Computed values

* HfS2 (P21/m, No. 11), positive charge carriers (holes): HSE06 + spin-orbit coupling highest power factor over relaxation time (300 K) 13 ×10¹⁰ W/(m K² s), highest power factor over relaxation time (600 K) 40 ×10¹⁰ W/(m K² s), highest power factor over relaxation time (900 K) 65 ×10¹⁰ W/(m K² s)
* RhTe6I3 (R-3c, No. 167): r²SCAN+rVV10 shear modulus 9.2 GPa, Young's modulus 23.8 GPa, Poisson ratio 0.30, density 6.04 g/cm³, hydrostatic bulk modulus 18.4 GPa, universal anisotropy index 4.3